DFT results

TiIrPdAl (I-4m2)
functional: DFT-r2SCAN
elastic stiffness constant C11: 276 GPa
elastic stiffness constant C12: 176 GPa
elastic stiffness constant C13: 179 GPa
elastic stiffness constant C33: 293 GPa
elastic stiffness constant C44: 97.7 GPa
elastic stiffness constant C66: 145 GPa

MoRh₆Zn₅ (Cmmm, orthorhombic)
functional: DFT-r2SCAN
elastic stiffness constant C44: 104 GPa
elastic stiffness constant C55: 104 GPa
elastic stiffness constant C66: 47.5 GPa

BaSe₂F₁₀ (C2/c, monoclinic)
functional: r²SCAN+rVV10
elastic stiffness constant C46: 3.8 GPa

La₂IrPd (P2₁/m, monoclinic)
functional: DFT-r2SCAN
elastic stiffness constant C11: 95.4 GPa
elastic stiffness constant C12: 73.7 GPa
elastic stiffness constant C13: 54.7 GPa
elastic stiffness constant C22: 113 GPa
elastic stiffness constant C23: 78.1 GPa
elastic stiffness constant C33: 110 GPa

Mn₅Al (C2/m, monoclinic)
functional: DFT-r2SCAN
elastic stiffness constant C44: 72.7 GPa
elastic stiffness constant C55: 83.6 GPa
elastic stiffness constant C66: 50.0 GPa
elastic stiffness constant C15: 9.6 GPa
elastic stiffness constant C25: 13.3 GPa
elastic stiffness constant C35: -36.7 GPa

Ca₆IrTe₂ (P6̄2m, hexagonal)
functional: r²SCAN+rVV10
elastic stiffness constant C11: 66.7 GPa
elastic stiffness constant C12: 27.2 GPa
elastic stiffness constant C13: 24.5 GPa
elastic stiffness constant C33: 64.0 GPa
elastic stiffness constant C44: 31.4 GPa

MnPdAs (P6̄2m, hexagonal)
functional: DFT-r2SCAN
elastic stiffness constant C11: 153 GPa
elastic stiffness constant C12: 113 GPa
elastic stiffness constant C13: 96.2 GPa
elastic stiffness constant C33: 153 GPa
elastic stiffness constant C44: 12.1 GPa

Rb₂PtTe₂ (Immm, orthorhombic)
functional: r²SCAN+rVV10
elastic stiffness constant C11: 86.8 GPa
elastic stiffness constant C12: 19.0 GPa
elastic stiffness constant C13: 11.6 GPa
elastic stiffness constant C22: 37.1 GPa
elastic stiffness constant C23: 15.7 GPa
elastic stiffness constant C33: 42.4 GPa

Y₂PtSi₂ (C2/m, monoclinic)
functional: DFT-r2SCAN
elastic stiffness constant C46: 10.8 GPa

MnFe3Sb2(PO4)6 (P1)
functional: r²SCAN+U
elastic stiffness constant C24: -7.9 GPa
elastic stiffness constant C25: -6.5 GPa
elastic stiffness constant C26: 5.7 GPa
elastic stiffness constant C34: -23.0 GPa
elastic stiffness constant C35: 4.7 GPa
elastic stiffness constant C36: -2.2 GPa

CrRhO₄ (Cmmm, orthorhombic)
functional: r²SCAN+U
elastic stiffness constant C11: 544 GPa
elastic stiffness constant C12: 34.1 GPa
elastic stiffness constant C13: 143 GPa
elastic stiffness constant C22: 464 GPa
elastic stiffness constant C23: 181 GPa
elastic stiffness constant C33: 492 GPa

Na3BiMg2O6 (C2/m)
functional: DFT-r2SCAN
elastic stiffness constant C11: 225 GPa
elastic stiffness constant C12: 62.0 GPa
elastic stiffness constant C13: 38.3 GPa
elastic stiffness constant C22: 225 GPa
elastic stiffness constant C23: 39.1 GPa
elastic stiffness constant C33: 178 GPa

Pd₈ZnAs₂ (Cm, monoclinic)
functional: DFT-r2SCAN
elastic stiffness constant C44: 29.0 GPa
elastic stiffness constant C55: 18.5 GPa
elastic stiffness constant C66: 40.4 GPa
elastic stiffness constant C15: -11.5 GPa
elastic stiffness constant C25: 3.7 GPa
elastic stiffness constant C35: 14.7 GPa

Pd₃Pt₃Sn₂ (Pmmm, orthorhombic)
functional: DFT-r2SCAN
elastic stiffness constant C11: 263 GPa
elastic stiffness constant C12: 153 GPa
elastic stiffness constant C13: 167 GPa
elastic stiffness constant C22: 264 GPa
elastic stiffness constant C23: 152 GPa
elastic stiffness constant C33: 263 GPa

AgInSiSe₄ (I4̄, tetragonal)
functional: r²SCAN+rVV10
elastic stiffness constant C11: 49.2 GPa
elastic stiffness constant C12: 19.0 GPa
elastic stiffness constant C13: 31.9 GPa
elastic stiffness constant C33: 46.3 GPa
elastic stiffness constant C44: 20.5 GPa
elastic stiffness constant C66: 13.5 GPa

AgCu3In4Te8 (P1)
functional: r²SCAN+rVV10
elastic stiffness constant C24: -6.9 GPa
elastic stiffness constant C25: -0.1 GPa
elastic stiffness constant C26: 0.0 GPa
elastic stiffness constant C34: 7.1 GPa
elastic stiffness constant C35: -0.1 GPa
elastic stiffness constant C36: 0.0 GPa

ZnScInS₄ (Imma, orthorhombic)
functional: DFT-r2SCAN
elastic stiffness constant C11: 132 GPa
elastic stiffness constant C12: 42.5 GPa
elastic stiffness constant C13: 60.3 GPa
elastic stiffness constant C22: 139 GPa
elastic stiffness constant C23: 66.8 GPa
elastic stiffness constant C33: 110 GPa

Ta5Mo4Ni (P4/mmm)
functional: DFT-r2SCAN
elastic stiffness constant C11: 388 GPa
elastic stiffness constant C12: 170 GPa
elastic stiffness constant C13: 151 GPa
elastic stiffness constant C33: 380 GPa
elastic stiffness constant C44: 55.2 GPa
elastic stiffness constant C66: 66.3 GPa

NaCu(SO₄)F (C2/c, monoclinic)
functional: DFT-r2SCAN
elastic stiffness constant C11: 68.8 GPa
elastic stiffness constant C12: 30.0 GPa
elastic stiffness constant C13: 24.1 GPa
elastic stiffness constant C22: 161 GPa
elastic stiffness constant C23: 40.4 GPa
elastic stiffness constant C33: 125 GPa

Mn₄(P₄O₁₃)(PO₄)(P₂O₇) (P1̄, triclinic)
functional: r²SCAN+U
elastic stiffness constant C44: 44.6 GPa
elastic stiffness constant C55: 36.5 GPa
elastic stiffness constant C66: 54.3 GPa
elastic stiffness constant C14: -6.1 GPa
elastic stiffness constant C15: -11.4 GPa
elastic stiffness constant C16: 7.8 GPa

ScPtAlSi (C2/m)
functional: DFT-r2SCAN
elastic stiffness constant C44: 96.3 GPa
elastic stiffness constant C55: 69.1 GPa
elastic stiffness constant C66: 70.6 GPa
elastic stiffness constant C15: 2.5 GPa
elastic stiffness constant C25: 6.3 GPa
elastic stiffness constant C35: 13.3 GPa

Mn₅Ga₃ (Cmmm, orthorhombic)
functional: DFT-r2SCAN
elastic stiffness constant C11: 94.5 GPa
elastic stiffness constant C12: 65.5 GPa
elastic stiffness constant C13: 60.8 GPa
elastic stiffness constant C22: 143 GPa
elastic stiffness constant C23: 37.7 GPa
elastic stiffness constant C33: 138 GPa

PrCuSn (P6₃/mmc, hexagonal)
functional: DFT-r2SCAN
elastic stiffness constant C11: 158 GPa
elastic stiffness constant C12: 53.1 GPa
elastic stiffness constant C13: 46.9 GPa
elastic stiffness constant C33: 88.6 GPa
elastic stiffness constant C44: 50.0 GPa

antimony(III) selenide (P2₁/m, monoclinic)
functional: r²SCAN+rVV10
elastic stiffness constant C11: 26.9 GPa
elastic stiffness constant C12: 12.5 GPa
elastic stiffness constant C13: 23.6 GPa
elastic stiffness constant C22: 80.2 GPa
elastic stiffness constant C23: 24.5 GPa
elastic stiffness constant C33: 53.6 GPa